According to r²SCAN, TaNb₄B₆ in No. 65 has an E above hull of 14 meV atom⁻¹, a cohesion energy of 7.27 eV/atom, a Fermi-level density of states of 0.26 per eV per atom, a bare Sommerfeld coefficient of 6.8 mJ/(mol K²), a D_calc of 8.66 g/cc and a formation energy E_f calculated with spin–orbit coupling (SOC) of -0.834 eV/atom.
According to r²SCAN, Rh4Sn3Te in Pm has an E above hull of 0.0 meV atom⁻¹, a cohesion energy of 4.73 eV/atom, a Fermi-level density of states of 0.22 per eV per atom, a bare Sommerfeld coefficient of 4.16 mJ/(mol K²), a D_calc of 9.96 g/cc and a formation energy E_f calculated with spin–orbit coupling (SOC) of -0.492 eV/atom.
At the r²SCAN level, Ba₂Sr₃InGa₅ in No. 187 shows an E above hull of 38 meV atom⁻¹, a cohesion energy of 2.87 eV/atom, a Fermi-level density of states of 0.67 per eV per atom, a bare Sommerfeld coefficient of 17.5 mJ/(mol K²) and a D_calc of 5.14 g/cc.
At the r2SCAN+rVV10 level, Ba₂In₂As₃ in No. 12 shows an E above hull of 76 meV atom⁻¹, a cohesion energy of 3.61 eV/atom, a Fermi-level density of states of 0.07 per eV per atom, a bare Sommerfeld coefficient of 1.19 mJ/(mol K²) and a D_calc of 5.70 g/cc.
According to r²SCAN, TaW₂Si₆ in No. 21 has an E above hull of 55 meV atom⁻¹, a cohesion energy of 6.07 eV/atom, a Fermi-level density of states of 0.21 per eV per atom, a bare Sommerfeld coefficient of 4.59 mJ/(mol K²), a D_calc of 9.68 g/cc and a formation energy E_f calculated with spin–orbit coupling (SOC) of -0.289 eV/atom.
According to r²SCAN, K2CuRh3F12 in C2/m has an E above hull of 60 meV atom⁻¹, a cohesion energy of 3.84 eV/atom, a Fermi-level density of states of 0.30 per eV per atom, a bare Sommerfeld coefficient of 12.6 mJ/(mol K²) and a D_calc of 3.97 g/cc.
At the r²SCAN level, TaZn₇ in No. 225 shows an E above hull of 56 meV atom⁻¹, a cohesion energy of 2.29 eV/atom, a Fermi-level density of states of 0.24 per eV per atom, a bare Sommerfeld coefficient of 4.48 mJ/(mol K²), a D_calc of 8.97 g/cc and a formation energy E_f calculated with spin–orbit coupling (SOC) of -0.005 eV/atom.
According to r²SCAN, antiperovskite Lu₃AlC in No. 221 has an E above hull of 0.0 meV atom⁻¹, a cohesion energy of 5.42 eV/atom, a Fermi-level density of states of 0.09 per eV per atom, a bare Sommerfeld coefficient of 1.05 mJ/(mol K²) and a D_calc of 8.92 g/cc.
At the r²SCAN level, NiPd₆Sb in No. 12 shows an E above hull of 38 meV atom⁻¹, a cohesion energy of 4.18 eV/atom, a Fermi-level density of states of 0.41 per eV per atom, a bare Sommerfeld coefficient of 7.68 mJ/(mol K²), a D_calc of 11.2 g/cc and a formation energy E_f calculated with spin–orbit coupling (SOC) of -0.197 eV/atom.
At the r²SCAN level, ScFeRh₄Al₂ in No. 123 shows an E above hull of 0.0 meV atom⁻¹, a cohesion energy of 5.65 eV/atom, a Fermi-level density of states of 0.19 per eV per atom, a bare Sommerfeld coefficient of 3.52 mJ/(mol K²) and a D_calc of 8.39 g/cc.
According to r²SCAN, Sc₄AlC₂S in No. 187 has an E above hull of 90 meV atom⁻¹, a cohesion energy of 5.75 eV/atom, a Fermi-level density of states of 0.30 per eV per atom, a bare Sommerfeld coefficient of 5.68 mJ/(mol K²) and a D_calc of 3.28 g/cc.
At the r²SCAN level, LaScHfIr₂ in No. 119 shows an E above hull of 46 meV atom⁻¹, a cohesion energy of 6.60 eV/atom, a Fermi-level density of states of 0.72 per eV per atom, a bare Sommerfeld coefficient of 8.50 mJ/(mol K²), a D_calc of 11.16 g/cc and a formation energy E_f calculated with spin–orbit coupling (SOC) of -0.884 eV/atom.
According to r2SCAN+U+rVV10, Cu₂MnCl₅ in No. 8 has an E above hull of 104 meV atom⁻¹, a Fermi-level density of states of 0.03 per eV per atom, a bare Sommerfeld coefficient of 0.64 mJ/(mol K²) and a D_calc of 3.26 g/cc.
At the r²SCAN level, NiPt₂Zn₃ in No. 164 shows an E above hull of 42 meV atom⁻¹, a cohesion energy of 3.88 eV/atom, a Fermi-level density of states of 0.38 per eV per atom, a bare Sommerfeld coefficient of 5.34 mJ/(mol K²), a D_calc of 13.31 g/cc and a formation energy E_f calculated with spin–orbit coupling (SOC) of -0.449 eV/atom.
According to r²SCAN, YCuGe₂ in No. 11 has an E above hull of 64 meV atom⁻¹, a cohesion energy of 4.49 eV/atom, a Fermi-level density of states of 0.13 per eV per atom, a bare Sommerfeld coefficient of 1.24 mJ/(mol K²) and a D_calc of 6.68 g/cc.
At the r²SCAN level, NbNiSn in No. 216 shows an E above hull of 97 meV atom⁻¹, a cohesion energy of 4.97 eV/atom, a Fermi-level density of states of 1.12 per eV per atom, a bare Sommerfeld coefficient of 7.95 mJ/(mol K²), a D_calc of 8.42 g/cc and a formation energy E_f calculated with spin–orbit coupling (SOC) of -0.191 eV/atom.
According to r²SCAN, Y₃RhAl₃Sn₂ in No. 189 has an E above hull of 54 meV atom⁻¹, a cohesion energy of 4.73 eV/atom, a Fermi-level density of states of 0.26 per eV per atom, a bare Sommerfeld coefficient of 5.58 mJ/(mol K²), a D_calc of 5.83 g/cc and a formation energy E_f calculated with spin–orbit coupling (SOC) of -0.834 eV/atom.
At the r²SCAN level, TiNbPd in No. 129 shows an E above hull of 16 meV atom⁻¹, a cohesion energy of 5.43 eV/atom, a Fermi-level density of states of 0.89 per eV per atom, a bare Sommerfeld coefficient of 6.30 mJ/(mol K²) and a D_calc of 8.33 g/cc.
At the r²SCAN level, Ni₂Cu₃Au₂ in No. 12 shows an E above hull of 65 meV atom⁻¹, a cohesion energy of 3.95 eV/atom, a Fermi-level density of states of 0.44 per eV per atom, a bare Sommerfeld coefficient of 7.21 mJ/(mol K²), a D_calc of 12.87 g/cc and a formation energy E_f calculated with spin–orbit coupling (SOC) of 0.014 eV/atom.
According to r2SCAN+rVV10, YBi₂Cu₂O₄S₂ in No. 139 has an E above hull of 0.0 meV atom⁻¹, a cohesion energy of 4.80 eV/atom, a Fermi-level density of states of 0.25 per eV per atom, a bare Sommerfeld coefficient of 6.6 mJ/(mol K²), a D_calc of 7.32 g/cc and a formation energy E_f calculated with spin–orbit coupling (SOC) of -1.523 eV/atom.
According to r²SCAN, Sc₂Ir₅SnSi₂ in No. 127 has an E above hull of 23 meV atom⁻¹, a cohesion energy of 6.52 eV/atom, a Fermi-level density of states of 0.26 per eV per atom, a bare Sommerfeld coefficient of 6.1 mJ/(mol K²), a D_calc of 12.94 g/cc and a formation energy E_f calculated with spin–orbit coupling (SOC) of -0.869 eV/atom.
At the r²SCAN level, Ti8Co2Bi in C2/m shows an E above hull of 53 meV atom⁻¹, a cohesion energy of 4.64 eV/atom, a Fermi-level density of states of 0.81 per eV per atom, a bare Sommerfeld coefficient of 20.9 mJ/(mol K²), a D_calc of 6.44 g/cc and a formation energy E_f calculated with spin–orbit coupling (SOC) of -0.154 eV/atom.
According to r²SCAN, LaAu₄Sn₁₂ in No. 204 has an E above hull of 22 meV atom⁻¹, a cohesion energy of 3.55 eV/atom, a Fermi-level density of states of 0.31 per eV per atom, a bare Sommerfeld coefficient of 12.4 mJ/(mol K²), a D_calc of 8.81 g/cc and a formation energy E_f calculated with spin–orbit coupling (SOC) of -0.224 eV/atom.
According to r2SCAN+rVV10, GeP in R3m has an E above hull of 8 meV atom⁻¹, a cohesion energy of 3.82 eV/atom, a Fermi-level density of states of 0.012 per eV per atom, a bare Sommerfeld coefficient of 0.06 mJ/(mol K²) and a D_calc of 3.92 g/cc. In experiments on GeP (tetragonal high-pressure phase (distorted NaCl), quenched, I4mm), the density is 4.9 g/cm³ (X-ray density).
At the r²SCAN level, Y3Cu4Ge2Si2 in Immm shows an E above hull of 27 meV atom⁻¹, a cohesion energy of 4.77 eV/atom, a Fermi-level density of states of 0.20 per eV per atom, a bare Sommerfeld coefficient of 5.3 mJ/(mol K²) and a D_calc of 6.35 g/cc.
According to r²SCAN, Y₃Ir₂AuIn₃ in No. 189 has an E above hull of 23 meV atom⁻¹, a cohesion energy of 4.94 eV/atom, a Fermi-level density of states of 0.75 per eV per atom, a bare Sommerfeld coefficient of 15.93 mJ/(mol K²), a D_calc of 10.14 g/cc and a formation energy E_f calculated with spin–orbit coupling (SOC) of -0.809 eV/atom.
At the r²SCAN level, PrNiGe2 in Cmcm shows an E above hull of 0.0 meV atom⁻¹, a Fermi-level density of states of 0.43 per eV per atom, a bare Sommerfeld coefficient of 4.04 mJ/(mol K²) and a D_calc of 7.61 g/cc.
At the r²SCAN level, ZrWIr₆ in No. 187 shows an E above hull of 0.0 meV atom⁻¹, a cohesion energy of 7.64 eV/atom, a Fermi-level density of states of 0.39 per eV per atom, a bare Sommerfeld coefficient of 7.36 mJ/(mol K²), a D_calc of 19.84 g/cc and a formation energy E_f calculated with spin–orbit coupling (SOC) of -0.577 eV/atom.
According to r²SCAN, Rh4Ga3Si in I4/mmm has an E above hull of 63 meV atom⁻¹, a cohesion energy of 5.06 eV/atom, a Fermi-level density of states of 0.30 per eV per atom, a bare Sommerfeld coefficient of 5.76 mJ/(mol K²) and a D_calc of 10.06 g/cc.
According to r²SCAN, Pd₄Pt₅Cu in No. 123 has an E above hull of 21 meV atom⁻¹, a cohesion energy of 4.93 eV/atom, a Fermi-level density of states of 1.46 per eV per atom, a bare Sommerfeld coefficient of 34.3 mJ/(mol K²), a D_calc of 16.49 g/cc and a formation energy E_f calculated with spin–orbit coupling (SOC) of -0.060 eV/atom.
According to r²SCAN, Ag₅In₃ in No. 15 has an E above hull of 22 meV atom⁻¹, a cohesion energy of 2.73 eV/atom, a Fermi-level density of states of 0.29 per eV per atom, a bare Sommerfeld coefficient of 5.60 mJ/(mol K²) and a D_calc of 9.51 g/cc.
At the r²SCAN level, Pd₃Au₃InAl₂ in No. 189 shows an E above hull of 81 meV atom⁻¹, a cohesion energy of 4.05 eV/atom, a Fermi-level density of states of 0.21 per eV per atom, a bare Sommerfeld coefficient of 4.50 mJ/(mol K²), a D_calc of 12.16 g/cc and a formation energy E_f calculated with spin–orbit coupling (SOC) of -0.484 eV/atom.